{"formula": "Hf4BN3", "sg": "R-3m", "case": "spin-orbit: if heavy", "xc": "the Boltzmann equation for a metal (on r2SCAN's electron-phonon coupling, with PBEsol's spin-orbit correction)", "electron-phonon resistivity ρ_e-ph at T = 300 K [uOhm cm]": 29.51, "ρ_ph(300 K) along the best-conducting direction (r2SCAN, SOC-corrected where applicable) [uOhm cm]": 28.80, "r2SCAN electrical resistivity anisotropy ratio (max/min, including any SOC correction)": 1.08, "electron MFP at 300 K (r²SCAN, incl. SOC correction if any) [nm]": 5.5, "τ_Drude (300 K, r2SCAN, SOC-corrected where applicable) [fs]": 6.2, "electrical resistivity of a square nanowire 8 nm wide at 300 K (r2SCAN, with any SOC correction) [uOhm cm]": 46.2}